CrInMgS₄ in Imma, #74 by r²SCAN → unit cell volume (Z = 4) 578.5 Å³
cristobalite-type boron phosphate in I-4, #82 by PBEsol → volume of the conventional unit cell 127.8 Å³, number of formula units Z 2, volume per atom 10.65 Å³
HgSrO₂ in R-3m, #166 by r2SCANh → volume of the unit cell (hexagonal axes) 241.3 Å³, number of formula units Z 3
Pb₂Ga₂KCs in P4mm, #99 by HSE06 (remark: doubtful: it relaxed to a cell whose proportions differ from the given one's by over 8%) → volume of the conventional unit cell 215.1 Å³, number of formula units Z 1
Ag₂LiPS₄ in I-42m, #121 by PET-OMat-S (machine-learned potential) → cell volume (Z = 2) 346.3 Å³
InSc₄N₅ in R-3m, #166 by r²SCAN → unit-cell volume (hexagonal axes) 351.4 Å³, number of formula units Z 3
antimony sulfobromide in Pnma, #62 by LDA → unit cell volume (12 atoms) 296.8 Å³, volume per atom 24.73 Å³
TiHfTl₄O₆ in Amm2, #38 by HSE06 → cell volume 1042 Å³, number of formula units Z 4